Computed values

DFT (r2SCAN) gives Y3Mg2Cu3 (P63/mcm) an energy above the convex hull of 30 meV per atom, a cohesive energy of the solid of 3.63 eV atom⁻¹, a total density of states (TDOS) at EF of 0.68 per eV per atom, a bare Sommerfeld coefficient of 12.72 mJ/(mol K²) and a density of 4.94 g/cm³.

DFT (r2SCAN) predicts that Ag₅Pt₂ (C2/m) has an energy above the convex hull of 39 meV per atom, a cohesive energy of the solid of 3.68 eV atom⁻¹, a total density of states (TDOS) at EF of 0.27 per eV per atom, a bare Sommerfeld coefficient of 4.41 mJ/(mol K²), a density of 13.3 g/cm³ and a ΔHf (incl. SOC) of 0.004 eV atom⁻¹.